Computed values

triclinic C₁₂H₁₄O₂S (#2) | r2SCAN+rVV10 | energy above hull 175 meV/atom | cohesive energy 4.78 eV/atom | density 1.43 g/cm³